PBEsol+DMFT gives ZrNbSn [I4/mmm] a maximum long-time d-shell magnetic moment in the paramagnetic phase of 0.094 μ_B, a maximum equal-time d-shell moment of 1.729 μ_B and a quasiparticle mass renormalization of 1.064.
hybrid DFT (HSE06) predicts that NiCr2GeO6 [#146] has a maximum absolute local magnetic moment on Cr (atomic-sphere integration) of 2.51 μ_B and a maximum absolute local magnetic moment on Ni (atomic-sphere integration) of 1.68 μ_B.